rhombohedral BiInK$_{2}$Br$_{6}$ (space group R3) by MACE-MPA-0 (machine-learned potential) → average volume per atom 41.1 Å³/atom